{"formula": "BaPtIn", "sg": "C2/m", "xc": "r2SCAN", "unscreened plasma energy of free electrons [eV]": 3.33, "least unscreened plasma energy over polarisations [eV]": 1.96, "lowest plasmon [eV]": 9.87, "plasmonic quality −ε1/ε2 at 633 nm": 0.31, "sunlight absorbed by an opaque piece [%]": 45, "daylight through a 10 nm film [%]": 39}
{"formula": "Ti2MnNiPd2Al2", "sg": "P-4m2", "xc": "r2SCAN", "interband ε2 (3 eV)": 21, "interband ε2 (5 eV)": 7.0}
{"formula": "Pb2SnBr6", "sg": "R-3m", "xc": "vdW-DF3-opt1", "computed smallest direct gap [eV]": 2.086}
{"formula": "AuAsSe", "sg": "Pca21", "xc": "r2SCAN+rVV10 shifted to the HSE06 gap", "computed onset above band gap [eV]": 0.34, "onset of direct absorption at 10 per μm [eV]": 1.56, "direct absorption at 589 nm [per μm]": 50, "efficiency of an ideal solar cell 0.5 μm thick by direct absorption [%]": 18.0}
{"formula": "Zn3TeN4", "sg": "I-42m", "xc": "PET-OMat-S (machine-learned potential)", "lowest optical phonon at the zone centre (negative if imaginary) [cm⁻¹]": 139.3}
{"formula": "ScHfOs2", "sg": "Fm-3m", "case": "(210)-oriented surface", "xc": "PBEsol", "work function [eV]": 4.07}
{"formula": "Pd", "sg": "Fm-3m", "measured": "longitudinal speed of sound = 4.68 km/s, transverse speed of sound = 1900 m/s (fcc), Debye temperature = 283 K (calorimetric, low-temperature specific heat)", "xc": "MACE-MPA-0 (machine-learned potential)", "longitudinal speed of sound in a polycrystal [km/s]": 4.215, "transverse speed of sound in a polycrystal [km/s]": 2.016, "elastic Debye temperature [K]": 270.6}
{"formula": "Tl3PmS3", "sg": "P21/m", "xc": "r2SCAN+rVV10", "remark": "4f moments left out", "magnetic moment [μB per atom]": 0.00}
{"formula": "Hg3ZnS4", "sg": "P-43m", "case": "(110) surface, ending in half a plane of Hg over S, from the bulk band edges", "xc": "HSE06", "surface ionization energy [eV]": 7.13}
{"formula": "Sr2PO3N", "sg": "Pnma", "case": "electrons", "xc": "r2SCAN + SOC", "highest power factor over relaxation time (300 K) [×10¹⁰ W/(m K² s)]": 2.9}
{"formula": "germanium-I", "case": "S–vacancy pair (SGe–VGe)", "xc": "r2SCAN", "transition level above valence band (0/-1) [eV]": 0.14, "transition level above valence band (-1/-2) [eV]": 0.34}
{"formula": "anti-CdCl2-type cesium monoxide", "case": "N replacing O (NO), optimal growth conditions for forming the defect", "xc": "r2SCAN+rVV10 with HSE06 band edges", "formation energy with Fermi level at valence band top (charge +2) [eV]": 0.08, "formation energy with Fermi level at valence band top (charge +1) [eV]": 1.77, "formation energy with Fermi level at valence band top (charge 0) [eV]": 2.57, "formation energy with Fermi level at valence band top (charge -1) [eV]": 4.91}
{"formula": "Sc2PtCuAl4", "sg": "Amm2", "xc": "r2SCAN", "formation energy [eV per atom]": -0.77}
{"formula": "Ni12GeSb3", "sg": "P4/mmm", "xc": "r2SCAN", "interband ε2 (0.5 eV)": 27, "interband ε2 (0.75 eV)": 22, "interband ε2 (1 eV)": 46, "interband ε2 (1.25 eV)": 53, "interband ε2 (1.5 eV)": 46, "interband ε2 (2 eV)": 20}
{"formula": "Sc3Cu4Ge4", "sg": "Immm", "xc": "r2SCAN", "resistivity at 300 K (a) [μΩ cm]": 14, "resistivity at 300 K (b) [μΩ cm]": 19, "resistivity at 300 K (c) [μΩ cm]": 35}
{"formula": "C15H15N5O4", "sg": "P-1", "xc": "r2SCAN", "r2SCAN gap without the coupling [eV]": 1.49}
{"formula": "TiMo2Se6", "sg": "P3m1", "case": "-1% biaxial strain in the (0001) plane", "xc": "r2SCAN+D3(BJ)", "lowest optical phonon at the zone centre (negative if imaginary) [cm⁻¹]": 21.04}
{"formula": "La3V2N6", "sg": "I4/mmm", "case": "(101)-oriented surface, terminated by VN over N", "xc": "r2SCAN", "surface energy [J/m²]": 1.29}
{"formula": "LuCuSn", "sg": "P63/mmc", "xc": "r2SCAN", "width of hyperbolic range [eV]": 0.23, "mean interband ε2 from 800 to 2500 nm": 31}
{"formula": "NaSn2VBr8", "sg": "P2/m", "xc": "r2SCAN+U+rVV10", "distance to the next valence band of its spin [eV]": 0.17}
{"formula": "HfCoP", "sg": "Pnma", "xc": "r2SCAN", "states at Fermi level with spin-orbit coupling [per eV per atom]": 0.11, "cohesive energy with spin-orbit coupling [eV/atom]": 5.78}
{"formula": "Ni6GaAl5", "sg": "Cmmm", "case": "(010)-oriented surface, film thickness 6.1 Å", "xc": "LDA", "remark": "doubtful: it includes the strain energy of another functional's geometry", "surface energy [J/m²]": 1.96}
{"formula": "BaAgAsS3", "sg": "C2/m", "xc": "HSE06", "electronic permittivity": 5.99, "refractive index": 2.45, "birefringence": 0.184, "reflectance below the gap": 0.176, "electronic polarisability [Å³ per formula unit]": 22.3}
{"formula": "chalcopyrite BeSnP2", "case": "(100)-oriented surface", "xc": "r2SCAN", "surface energy [J/m²]": 0.99}